According to r2SCAN, LiC8 (P6/mmm) has a total spin moment per formula unit of 0.00 μB.

At the PBE level, Lu$_{2}$IrH$_{3}$I$_{2}$ (P3m1, #156) shows a total spin moment per formula unit of 0.00 μB.

At the r2SCAN level, CuBSe$_{2}$ (P$\bar{4}$m2, #115) shows a total spin moment per formula unit of 0.00 μB.

According to r2SCAN, Mn$_{3}$Fe$_{2}$GaGe$_{2}$ (Cmcm, #63) has a total spin moment per formula unit of 14.65 μB.

At the mBEEF level, Fe2Co (P-3m1) shows a total spin moment per formula unit of 7.14 μB.

According to SOGGA, MoRuCoAl$_{9}$ (R3, #146) (remark: another spin order may be lower) has a total spin moment per formula unit of 1.22 μB.

At the HSE06 level, FeCoSi (P-62m) shows a total spin moment per formula unit of 3.26 μB.

At the HSEsol level, double perovskite Cs$_{2}$BiCuCl$_{6}$ shows a total spin moment per formula unit of 0.00 μB.

At the r²SCAN+U level, Na$_{2}$PuO$_{4}$ (Pbam, #55) shows a total spin moment per formula unit of 2.00 μB.

At the r2SCAN level, Co$_{4}$Ga$_{3}$ (I4/mmm, #139) (remark: the magnetic order is undecided) shows a total spin moment per formula unit of 0.00 μB.

At the r2SCAN level, monoclinic V$_{6}$C$_{5}$ (C2/m, #12) shows a total spin moment per formula unit of 0.00 μB.

At the r2SCAN level, Ba$_{2}$FeRhO$_{6}$ (R$\bar{3}$m, #166) shows a total spin moment per formula unit of 5.0 μB.